Computed values

| crystal | symmetry | observed | theory | remark | static dielectric constant |
|---|---|---|---|---|---|
| double perovskite La2NiO6Ti | - | - | r2SCAN+U and HSE06 | - | 29.0 |
| B2Li3O6Y | P2_1/c, No. 14 | - | r²SCAN | - | 7.6 |
| Al4Ga2O9 | P-3c1, No. 165 | - | r2SCANh | - | 11.0 |
| F4MgZn | Pnc2, No. 30 | - | r²SCAN | - | 6.6 |
| BaTaF7 | Pa-3 | - | r2SCAN0 | - | 9.4 |
| CdHg2MgSe4 | I-42m, No. 121 | - | r2SCAN and r2SCAN+rVV10 | - | 15.1 |
| Ga2SiTe | I-42d | - | r2SCAN and r2SCAN+rVV10 | - | 14.5 |
| LiO2Tb | Pnma, No. 62 | - | r²SCAN | - | 14.7 |
| AlCdCl4 | P-1, No. 2 | - | r2SCAN and r2SCAN+rVV10 | - | 5.5 |
| FeLa2LiO6 | R-3, No. 148 | - | r2SCAN+U and HSE06 | - | 27.7 |
| AgBiBr6Li2 | R3, No. 146 | - | GGA-PBEsol | - | 14.0 |
| LuP3O9 | Cc | - | r²SCAN | - | 5.6 |
| columbite nickel niobate | - | static permittivity 21 (ceramic, at 6.5 GHz) | PBEsol+U | - | 23.9 |
| La2Se4Sr | Fd-3m, No. 227 | - | GGA-PBEsol | - | 13.0 |
| Fe(BF4)F | C2/c | - | r2SCAN+U and HSE06 | has imaginary modes | 4.2 |
| MoO6SnSr2 | P2_1/c, No. 14 | - | r2SCAN+U and HSE06 | - | 18.6 |